compound & space group & case & theory & site-averaged isomer shift δ$_{IS}$ (rel. to InSb) [mm/s] \\
\hline
WSb$_2$S & #12 & 121Sb Mössbauer spectrum & DFT (r2SCAN) & -1.57 \\
Pt$_2$CaSb$_2$ & #11 & 121Sb Mössbauer spectrum & DFT (r2SCAN) & 0.52 \\
Sr3Pt4Sb4 & Immm & 121Sb Mössbauer spectrum & r2SCAN+rVV10 & 1.51 \\
LaSb$_3$Se$_6$ & #11 & 121Sb Mössbauer spectrum & r2SCAN+rVV10 & -6.34 \\
NiYSb$_2$ & #129 & 121Sb Mössbauer spectrum & DFT (r2SCAN) & 0.19 \\
Ba2Pd4AgSb3 & P-4m2 & 121Sb Mössbauer spectrum & DFT (r2SCAN) & 0.96 \\
LaSbSe & #44 & 121Sb Mössbauer spectrum & r2SCAN+rVV10 & -1.06 \\
Ba3Cu2Cd2Sb4 & P-3m1 & 121Sb Mössbauer spectrum & r2SCAN+rVV10 & 1.21 \\